Q: What does DFT (r2SCAN) give for monoclinic Ca4Cu2Al3 [C2/m]?
A: The states at the Fermi level is 0.48 per eV per atom.

Task: estimate the DFT (r2SCAN) result for tetragonal Mg4InSn4 [I4/m].
Answer: states at the Fermi level 0.45 per eV per atom